Calculated properties

formula & space group & functional & magnetic moment per atom [μ_B/atom] \\
\hline
tetragonal LiTeTl & P4/nmm & r²SCAN+rVV10 & 0.0 \\
cubic BaCr$_2$O$_4$ & Fd$\bar{3}$m & r²SCAN+U & 0.9 \\
hexagonal ReO$_3$ (rhenium trioxide) & P6$_3$22 & DFT (r2SCAN) & 0.0 \\
C3NI & P21/m & r²SCAN+rVV10 & 0.0 \\
orthorhombic H$_9$NiSc$_2$ & Immm & DFT (r2SCAN) & 0.0 \\
BaZnCl4 & Pnna & r²SCAN+rVV10 & 0.0 \\
cubic BiCs$_2$F$_6$Tl & Fm$\bar{3}$m & DFT (r2SCAN) & 0.0 \\
tetragonal LaLu$_5$Rh$_4$ & P4/mmm & DFT (r2SCAN) & 0.0 \\
trigonal Ba$_2$Ir & P$\bar{3}$m1 & DFT (PBE) & 0.0 \\
monoclinic KLiO$_4$Zn$_3$ & Cm & hybrid DFT (HSE06) & 0.0 \\
rhombohedral Ba$_2$BiLuO$_6$ & R$\bar{3}$ & hybrid DFT (HSE06) & 0.0 \\
CaFe2PtO6 & C2/c & DFT (r2SCAN) & 0.0 \\
BiCd2VO6 & Cmc21 & DFT (r2SCAN) & 0.0 \\
cubic LaLiPtSn & F$\bar{4}$3m & DFT (PBE) & 0.0 \\
S2O2Cl5 & R3 & r²SCAN+D4 & 0.0 \\
tetragonal IPbSr & P4/nmm & r²SCAN+rVV10 & 0.0 \\
RbVBr3 & P63/mmc & r²SCAN+U+rVV10 & 0.0 \\
GaOI & P4/nmm & r²SCAN+D4 & 0.0 \\
rhombohedral AsPS$_3$ & R3m & r²SCAN+rVV10 & 0.0 \\
rhombohedral AlCoO$_3$ & R$\bar{3}$ & r²SCAN+U & 0.0 \\
rhombohedral O$_2$RbTl & R$\bar{3}$m & DFT (r2SCAN) & 0.0 \\
orthorhombic O$_7$Sn$_2$Te & C222$_1$ & r²SCAN+rVV10 & 0.0 \\
hexagonal Ba$_2$NiO$_5$Ti & P6$_3$/mmc & r²SCAN+rVV10 & 0.0 \\
orthorhombic PON (phosphorus oxynitride) & I2$_1$2$_1$2$_1$ & DFT (r2SCAN) & 0.0 \\
triclinic O$_{12}$Os$_2$Sr$_4$TiZn & P$\bar{1}$ & r²SCAN+U & 0.0 \\
hexagonal KPZn & P$\bar{6}$m2 & r²SCAN+rVV10 & 0.0 \\
tetragonal Cl$_2$Cs$_2$S$_2$Zr & I4/mmm & DFT (r2SCAN) & 0.0 \\
orthorhombic IrLuSi & Pnma & DFT (r2SCAN) & 0.0 \\
monoclinic CuRb$_3$S$_4$Zr & C2 & DFT (r2SCAN) & 0.0 \\
rhombohedral Cu$_4$GaZr$_2$ & R$\bar{3}$m & DFT (r2SCAN) & 0.0 \\
hexagonal Ba$_2$CdCl$_6$ & P$\bar{6}$2m & r²SCAN+rVV10 & 0.0 \\
As2P2S4 & C2/c & DFT (r2SCAN) & 0.0 \\